Computed values

1. SnO (tin(II) oxide) [P4/nmm], Clᵢ migration, tetragonal, -1 charge state: HSE06 (0 0 1) in-plane migration barrier 0.09 eV
2. Al₂O₃ (aluminum(III) oxide), oxygen diffusion via vacancies, θ-phase, +2 charge state: r2SCAN (remark: not checked against measurements) migration barrier for a second-nearest-neighbor hop of 2.57 Å 1.92 eV
3. Ga2O3, Fe migration by the interstitial mechanism, β-phase, charge +3, unpaired electrons: 5: RPA+ on HSE06's orbitals (remark: this method missed its lab check) barrier height for migration in the [0 1 0] direction 0.67 eV
4. AlN (aluminium nitride), V_Al-mediated Sc_Al diffusion, -3 charge state: r2SCAN (0 0 1) in-plane migration barrier 2.49 eV, highest solute-jump saddle-point energy E_sp 1.36 eV, upper bound on the 3D migration barrier 2.72 eV
5. ZnO (zinc monoxide), Agᵢ migration, +1 charge state: r2SCAN (0 0 1) in-plane migration barrier 0.41 eV, upper bound on the 3D migration barrier 0.48 eV
6. hexagonal GeSb4Te7 [P-3m1], Ge migration by the interstitial mechanism, charge: 2, path: the easiest: r2SCAN+rVV10 on a learned potential's paths migration barrier 0.91 eV
7. InP (indium monophosphide), V_P-mediated S_P diffusion, neutral: r2SCAN migration barrier in all three dimensions 2.12 eV, highest solute-jump saddle-point energy E_sp 1.66 eV
8. Sc₂O₃ (scandium sesquioxide), oxygen diffusion via vacancies, bixbyite, +2 charge state: r2SCAN (remark: not checked against measurements) migration barrier for the third-shortest hop (2.84 Å) 0.63 eV